First-principles data

- Mg2TeO5 [C2/c], temperature: 300, mass of: Mg, mass: 65.4: Boltzmann equation in PET-MAD, on a structure that the potential relaxed and DFT didn't, with Mg's mass set to 65.4 mean lattice thermal conductivity at 300 K by the Boltzmann equation in a learned potential, with one element's mass changed 8.04 W/(m K), lattice thermal conductivity in its best direction at 300 K by the Boltzmann equation in a learned potential, with one element's mass changed 9.39 W/(m K), lattice thermal conductivity in its worst direction at 300 K by the Boltzmann equation in a learned potential, with one element's mass changed 7.34 W/(m K), ratio of the best direction's lattice thermal conductivity to the worst's at 300 K by the Boltzmann equation in a learned potential, with one element's mass changed 1.28, mean lattice thermal conductivity with one isotope of each element at 300 K by the Boltzmann equation in a learned potential, with one element's mass changed 8.16 W/(m K), mean width of the phonons, as a share of their frequency, at 300 K by the Boltzmann equation in a learned potential, with one element's mass changed 1.64 %